DFT results

GGA-PBEsol gives W$_{2}$Mo$_{2}$TcN$_{3}$ (tungsten molybdenum technetium nitride) (space group #156) (remark: metallic, and in good metals electrons carry most of the heat) a mean sound velocity (Debye average) of 4.11 km s⁻¹, a fastest elastic wave speed in any crystal direction of 7.54 km s⁻¹, a minimum sound velocity over all directions of 3.37 km s⁻¹, a polycrystalline acoustic impedance of 88.0 MRayl and a Cahill's glass limit of the phonon thermal conductivity at 300 K of 1.27 W/mK.